Simulation summary

At the HSE06 level, full-Heusler Sr₂AuBi shows an ω_max(Γ) in HSE06 without LO-TO splitting of 115 1/cm, a maximum IR mode intensity calculated with HSE06 of 767 km/mol per formula unit, a volume-normalized sum of all IR mode intensities calculated with HSE06 of 6.07 km/mol per Å³, a HSE06 IR intensity ratio I_max/ΣI of 99 % and a strongest IR-active phonon frequency from the HSE06 hybrid functional of 96 1/cm.